DFT results

SrLa$_2$Rh$_4$As$_4$ (Pmmm, orthorhombic)
functional: r2SCAN
convex hull distance ΔE$_{hull}$: 30 meV per atom
cohesive energy of the solid: 5.00 eV/atom
DOS at the Fermi level: 0.45 per eV per atom
unrenormalised electronic heat capacity coefficient: 11.6 mJ/(mol K²)
ρ: 7.93 g cm⁻³

CoRh2Ir (Cm)
functional: r2SCAN
convex hull distance ΔE$_{hull}$: 41 meV per atom
cohesive energy of the solid: 5.67 eV/atom
DOS at the Fermi level: 0.98 per eV per atom
unrenormalised electronic heat capacity coefficient: 9.20 mJ/(mol K²)
ρ: 14.28 g cm⁻³
formation energy with SOC: 0.006 eV/atom

amorphous Ga$_{0.4}$In$_{0.31}$Hf$_{0.29}$O$_{1.645}$
functional: r²SCAN+rVV10
remark: a learned potential made the glass
vibrational contribution to the entropy at 300 K: 2.51 k_B per atom
ZPVE: 66.2 meV per atom

In$_2$TaO$_5$ (P-1, triclinic)
functional: PET-MAD, harmonic, at constant volume, on a structure that the potential relaxed and DFT didn't
harmonic heat capacity at 298 K by a learned potential: 156.0 J/(mol K)

InS (Pnnm, orthorhombic)
functional: PET-OMAD-S (machine-learned potential)
average linear thermal expansion coefficient at 300 K: 15.19 ppm/°C
Grüneisen constant γ at 300 K: 0.673
molar heat capacity at constant pressure and 300 K: 47.00 J/(mol K)
entropy at 298.15 K: 71.32 J/(mol K)
measured: heat capacity 48.1 J/(mol K) (298 K), standard entropy 67 J/(mol K) (298.15 K)

Ge$_3$TaSb$_{23}$Se$_{43}$ (R3, rhombohedral)
functional: r²SCAN+rVV10, harmonic
zero-point energy (r2SCAN): 21.6 meV per atom
S$_{vib}$(298 K, r2SCAN): 3122 J/(mol K)

SrNi2As2 (I4/mmm)
functional: r2SCAN
50 K vibrational entropy: 26.5 J/(mol K)
100 K vibrational entropy: 72.5 J/(mol K)
200 K vibrational entropy: 142.5 J/(mol K)
298 K vibrational entropy: 189.0 J/(mol K)
600 K vibrational entropy: 274.0 J/(mol K)
1000 K vibrational entropy: 337.0 J/(mol K)

MnRuIrGe (F-43m, cubic)
functional: r2SCAN
convex hull distance ΔE$_{hull}$: 19 meV per atom
cohesive energy of the solid: 5.49 eV/atom
DOS at the Fermi level: 0.34 per eV per atom
unrenormalised electronic heat capacity coefficient: 3.20 mJ/(mol K²)
ρ: 12.79 g cm⁻³
formation energy with SOC: -0.347 eV/atom

La$_4$SnSeS$_2$ (P2/m, monoclinic)
functional: r²SCAN+rVV10
convex hull distance ΔE$_{hull}$: 34 meV per atom
cohesive energy of the solid: 5.66 eV/atom
DOS at the Fermi level: 0.40 per eV per atom
unrenormalised electronic heat capacity coefficient: 7.52 mJ/(mol K²)
ρ: 5.95 g cm⁻³
formation energy with SOC: -2.011 eV/atom

MgTi4InN2 (P-6m2), (11-20) surface, 4.6 Å film
functional: PBEsol+DMFT
electronic heat capacity coefficient: 14.104 mJ/(mol K²)

RaMnN2 (Cmce)
functional: r2SCAN
convex hull distance ΔE$_{hull}$: 0.0 meV per atom
cohesive energy of the solid: 4.29 eV/atom
DOS at the Fermi level: 0.28 per eV per atom
unrenormalised electronic heat capacity coefficient: 2.68 mJ/(mol K²)
ρ: 7.52 g cm⁻³
formation energy with SOC: -0.725 eV/atom

Ru$_5$CoAl$_6$ (Cmmm, orthorhombic)
functional: PBEsol+DMFT
electronic heat capacity coefficient: 25.52 mJ/(mol K²)

NbMoSi$_2$C$_4$ (P3m1, trigonal)
functional: PBEsol+DMFT
electronic heat capacity coefficient: 8.448 mJ/(mol K²)

Y$_2$ZrN$_3$ (I4/mmm, tetragonal)
functional: r2SCAN
convex hull distance ΔE$_{hull}$: 33 meV per atom
cohesive energy of the solid: 6.66 eV/atom
DOS at the Fermi level: 0.18 per eV per atom
unrenormalised electronic heat capacity coefficient: 2.64 mJ/(mol K²)
ρ: 6.31 g cm⁻³

Zr3FeAu (Fmmm)
functional: r2SCAN
convex hull distance ΔE$_{hull}$: 162 meV per atom
cohesive energy of the solid: 5.22 eV/atom
DOS at the Fermi level: 0.89 per eV per atom
unrenormalised electronic heat capacity coefficient: 10.50 mJ/(mol K²)
ρ: 8.83 g cm⁻³
formation energy with SOC: -0.199 eV/atom

Hf4InC2P (P-6m2)
functional: r2SCAN
convex hull distance ΔE$_{hull}$: 47 meV per atom
cohesive energy of the solid: 6.82 eV/atom
DOS at the Fermi level: 0.36 per eV per atom
unrenormalised electronic heat capacity coefficient: 6.80 mJ/(mol K²)
ρ: 11.18 g cm⁻³
formation energy with SOC: -1.015 eV/atom

MnNbO$_4$ (I-4m2, tetragonal)
functional: r²SCAN+U
convex hull distance ΔE$_{hull}$: 72 meV per atom
DOS at the Fermi level: 0.03 per eV per atom
unrenormalised electronic heat capacity coefficient: 0.36 mJ/(mol K²)
ρ: 4.75 g cm⁻³
measured: MnNbO4 (rutile, P42/mnm): density 5.02 g/cm³ (293 K, pycnometry)

Ti2Pd5 (C2/c)
functional: r2SCAN
convex hull distance ΔE$_{hull}$: 92 meV per atom
cohesive energy of the solid: 4.83 eV/atom
DOS at the Fermi level: 0.71 per eV per atom
unrenormalised electronic heat capacity coefficient: 11.69 mJ/(mol K²)
ρ: 9.85 g cm⁻³

BaZnSn (P6$_3$/mmc, hexagonal)
functional: r2SCAN
50 K vibrational entropy: 24.9 J/(mol K)
100 K vibrational entropy: 61.8 J/(mol K)
200 K vibrational entropy: 108.6 J/(mol K)
298 K vibrational entropy: 137.7 J/(mol K)
600 K vibrational entropy: 189.3 J/(mol K)
1000 K vibrational entropy: 227.4 J/(mol K)

ScPd$_9$Cu$_2$ (P4/mmm, tetragonal)
functional: r2SCAN
convex hull distance ΔE$_{hull}$: 25 meV per atom
cohesive energy of the solid: 4.39 eV/atom
DOS at the Fermi level: 0.85 per eV per atom
unrenormalised electronic heat capacity coefficient: 24.0 mJ/(mol K²)
ρ: 10.65 g cm⁻³

Lu$_3$Ru$_2$In (P4/mmm, tetragonal)
functional: PBEsol+DMFT
electronic heat capacity coefficient: 8.274 mJ/(mol K²)

Ca2IrCu (Amm2)
functional: r2SCAN
convex hull distance ΔE$_{hull}$: 74 meV per atom
cohesive energy of the solid: 4.04 eV/atom
DOS at the Fermi level: 0.37 per eV per atom
unrenormalised electronic heat capacity coefficient: 3.48 mJ/(mol K²)
ρ: 6.12 g cm⁻³
formation energy with SOC: -0.230 eV/atom

Ca6Pd2N (P21/c)
functional: r2SCAN
convex hull distance ΔE$_{hull}$: 22 meV per atom
cohesive energy of the solid: 3.47 eV/atom
DOS at the Fermi level: 0.49 per eV per atom
unrenormalised electronic heat capacity coefficient: 10.26 mJ/(mol K²)
ρ: 3.26 g cm⁻³

Ba$_6$IrSb$_2$ (P2$_1$/c, monoclinic)
functional: r²SCAN+rVV10
convex hull distance ΔE$_{hull}$: 65 meV per atom
cohesive energy of the solid: 3.73 eV/atom
DOS at the Fermi level: 0.20 per eV per atom
unrenormalised electronic heat capacity coefficient: 4.14 mJ/(mol K²)
ρ: 5.30 g cm⁻³
formation energy with SOC: -0.764 eV/atom

Zr$_{11}$Ir$_4$Zn$_9$ (Cmmm, orthorhombic)
functional: r2SCAN
convex hull distance ΔE$_{hull}$: 50 meV per atom
cohesive energy of the solid: 4.88 eV/atom
DOS at the Fermi level: 0.48 per eV per atom
unrenormalised electronic heat capacity coefficient: 27.1 mJ/(mol K²)
ρ: 8.82 g cm⁻³
formation energy with SOC: -0.530 eV/atom

HgSbP (P3m1, trigonal)
functional: r²SCAN+rVV10
50 K vibrational entropy: 27.9 J/(mol K)
100 K vibrational entropy: 60.6 J/(mol K)
200 K vibrational entropy: 104.7 J/(mol K)
298 K vibrational entropy: 132.9 J/(mol K)
600 K vibrational entropy: 183.9 J/(mol K)
1000 K vibrational entropy: 222.0 J/(mol K)

ordered LaSe$_{0.25}$S$_{0.75}$ (Cmmm, orthorhombic)
functional: r²SCAN+rVV10
convex hull distance ΔE$_{hull}$: 4 meV per atom
cohesive energy of the solid: 6.02 eV/atom
DOS at the Fermi level: 0.54 per eV per atom
unrenormalised electronic heat capacity coefficient: 2.54 mJ/(mol K²)
ρ: 5.84 g cm⁻³

ScPtRhIn (F-43m, cubic)
functional: PBEsol+DMFT
electronic heat capacity coefficient: 7.108 mJ/(mol K²)

L21 ZrPd$_2$In
functional: PBEsol+DMFT
electronic heat capacity coefficient: 6.520 mJ/(mol K²)

Cu10Sn3 with Zn on 4 of 20 Cu sites and Ga on 1 of 6 Sn sites
functional: r2SCAN
(V$_{compound}$ − V$_{elements}$)/V$_{elements}$: -7.72 %
Δ$_f$H: 0.000173 eV/atom
E(compound) − E(competing phases): 0.068 eV/atom

YbB$_2$O$_4$ (Pbcn, orthorhombic)
functional: r2SCAN
50 K vibrational entropy: 13.3 J/(mol K)
100 K vibrational entropy: 40.6 J/(mol K)
200 K vibrational entropy: 87.5 J/(mol K)
298 K vibrational entropy: 125.3 J/(mol K)
600 K vibrational entropy: 213.5 J/(mol K)
1000 K vibrational entropy: 291.9 J/(mol K)

KHgI$_3$ (Pna2$_1$, orthorhombic)
functional: r²SCAN+rVV10
C$_V$ at 50 K: 87.0 J/(mol K)
C$_V$ at 100 K: 111.5 J/(mol K)
C$_V$ at 200 K: 121.0 J/(mol K)
C$_V$ at 298 K: 123.0 J/(mol K)
C$_V$ at 600 K: 124.5 J/(mol K)
C$_V$ at 1000 K: 124.5 J/(mol K)